Calculated properties

crystal  functional  remark  result
CuSn with Fe on 1 of 10 Cu sites  r2SCAN  -  excess volume relative to the pure elements -4.73 %; heat of formation (ΔH$_{form}$) -0.0261 eV/atom; signed distance to the convex hull of competing phases (negative if stable) 0.021 eV/atom
AgIn2 with Ga on 4 of 16 In sites  r2SCAN  -  excess volume relative to the pure elements -3.52 %; heat of formation (ΔH$_{form}$) 0.00236 eV/atom; signed distance to the convex hull of competing phases (negative if stable) 0.040 eV/atom
solid FeZn$_{13}$  r2SCAN  -  excess volume relative to the pure elements -1.12 %; heat of formation (ΔH$_{form}$) -12.77 kJ/mol; signed distance to the convex hull of competing phases (negative if stable) -12.7 kJ/mol; Young's modulus 89.7 GPa; bulk modulus 87 GPa; elastic shear modulus 34 GPa
PdIn alloyed with Pt at 2 of 10 Pd positions and Sn at 3 of 10 In positions  r2SCAN  it fails the test of stability  excess volume relative to the pure elements -14.5 %; heat of formation (ΔH$_{form}$) -0.507 eV/atom; signed distance to the convex hull of competing phases (negative if stable) 0.086 eV/atom
Ag$_{3}$In alloyed with Fe at 2 of 15 Ag positions and Sb at 1 of 5 In positions  r2SCAN  it fails the test of stability  excess volume relative to the pure elements -6.14 %; heat of formation (ΔH$_{form}$) 0.0584 eV/atom; signed distance to the convex hull of competing phases (negative if stable) 0.11 eV/atom
solid AgAl  r2SCAN  -  excess volume relative to the pure elements -0.38 %; heat of formation (ΔH$_{form}$) -4.62 kJ/mol; signed distance to the convex hull of competing phases (negative if stable) -4.62 kJ/mol
NiSn with Zn on 1 of 10 Ni sites and Al on 2 of 10 Sn sites  r2SCAN  it fails the test of stability  excess volume relative to the pure elements -7.47 %; heat of formation (ΔH$_{form}$) -0.240 eV/atom; signed distance to the convex hull of competing phases (negative if stable) 0.095 eV/atom
solid Pt$_{3}$Pb  r2SCAN  -  excess volume relative to the pure elements -11.0 %; heat of formation (ΔH$_{form}$) -45.6 kJ/mol; signed distance to the convex hull of competing phases (negative if stable) 13.2 kJ/mol; Young's modulus 134 GPa; bulk modulus 192 GPa; elastic shear modulus 49 GPa
AuSn alloyed with Fe at 1 of 10 Au positions and Pb at 2 of 10 Sn positions  r2SCAN  -  excess volume relative to the pure elements 2.10 %; heat of formation (ΔH$_{form}$) -0.130 eV/atom; signed distance to the convex hull of competing phases (negative if stable) 0.036 eV/atom
Cu$_{4}$Al alloyed with Ag at 6 of 16 Cu positions and Bi at 1 of 4 Al positions  r2SCAN  it fails the test of stability  excess volume relative to the pure elements -3.23 %; heat of formation (ΔH$_{form}$) 0.00151 eV/atom; signed distance to the convex hull of competing phases (negative if stable) 0.12 eV/atom
AgIn2 with Cu on 1 of 8 Ag sites  r2SCAN  -  excess volume relative to the pure elements -4.37 %; heat of formation (ΔH$_{form}$) -0.0383 eV/atom; signed distance to the convex hull of competing phases (negative if stable) 0.0021 eV/atom
FeSn2  r2SCAN  -  excess volume relative to the pure elements -13.2 %; heat of formation (ΔH$_{form}$) 17.88 kJ/mol; signed distance to the convex hull of competing phases (negative if stable) 18.0 kJ/mol; Young's modulus 125 GPa; bulk modulus 75 GPa; elastic shear modulus 51 GPa
Pd3Sn with Bi on 2 of 5 Sn sites  r2SCAN  -  excess volume relative to the pure elements -13.2 %; heat of formation (ΔH$_{form}$) -0.418 eV/atom; signed distance to the convex hull of competing phases (negative if stable) 0.0068 eV/atom
CuAl alloyed with Pd at 1 of 10 Cu positions and Bi at 3 of 10 Al positions  r2SCAN  it fails the test of stability  excess volume relative to the pure elements -4.82 %; heat of formation (ΔH$_{form}$) -0.0657 eV/atom; signed distance to the convex hull of competing phases (negative if stable) 0.2044 eV/atom
AgAl in which antimony replaces 4 of 10 aluminum atoms  r2SCAN  it fails the test of stability  excess volume relative to the pure elements -0.397 %; heat of formation (ΔH$_{form}$) 0.107 eV/atom; signed distance to the convex hull of competing phases (negative if stable) 0.22 eV/atom
Pd$_{2}$Al$_{3}$ alloyed with Au at 2 of 8 Pd positions and In at 2 of 12 Al positions  r2SCAN  -  excess volume relative to the pure elements 0.52 %; heat of formation (ΔH$_{form}$) -0.6609 eV/atom; signed distance to the convex hull of competing phases (negative if stable) 0.0501 eV/atom
Cu7In3 with Bi on 4 of 12 In sites  r2SCAN  it fails the test of stability  excess volume relative to the pure elements -10.17 %; heat of formation (ΔH$_{form}$) 0.0522 eV/atom; signed distance to the convex hull of competing phases (negative if stable) 0.0775 eV/atom
Cu$_{10}$Sn$_{3}$ alloyed with Pt at 10 of 20 Cu positions and Pb at 2 of 6 Sn positions  r2SCAN  it fails the test of stability  excess volume relative to the pure elements -7.11 %; heat of formation (ΔH$_{form}$) -0.207 eV/atom; signed distance to the convex hull of competing phases (negative if stable) 0.13 eV/atom
Fe$_{3}$Sn$_{2}$ in which platinum replaces 3 of 12 iron atoms  r2SCAN  it fails the test of stability  excess volume relative to the pure elements -6.36 %; heat of formation (ΔH$_{form}$) -0.113 eV/atom; signed distance to the convex hull of competing phases (negative if stable) 0.12 eV/atom
solid PtSn$_{4}$  r2SCAN  -  excess volume relative to the pure elements -4.62 %; heat of formation (ΔH$_{form}$) -155.0 kJ/mol; signed distance to the convex hull of competing phases (negative if stable) -3.75 kJ/mol; Young's modulus 93.9 GPa; bulk modulus 70 GPa; elastic shear modulus 37 GPa
PdSn2  r2SCAN  -  excess volume relative to the pure elements -6.52 %; heat of formation (ΔH$_{form}$) -121.41 kJ/mol; signed distance to the convex hull of competing phases (negative if stable) -7.08 kJ/mol
Cu$_{3}$Sb in which bismuth replaces 1 of 6 antimony atoms  r2SCAN  -  excess volume relative to the pure elements -10.7 %; heat of formation (ΔH$_{form}$) 0.120 eV/atom; signed distance to the convex hull of competing phases (negative if stable) 0.12 eV/atom
Ni$_{5}$Al$_{3}$ alloyed with Pd at 3 of 15 Ni positions and In at 4 of 9 Al positions  r2SCAN  it fails the test of stability  excess volume relative to the pure elements -11.33 %; heat of formation (ΔH$_{form}$) -0.3889 eV/atom; signed distance to the convex hull of competing phases (negative if stable) 0.1103 eV/atom
Au10In3 with Cu on 2 of 20 Au sites and Sb on 1 of 6 In sites  r2SCAN  -  excess volume relative to the pure elements -6.14 %; heat of formation (ΔH$_{form}$) -0.0901 eV/atom; signed distance to the convex hull of competing phases (negative if stable) 0.031 eV/atom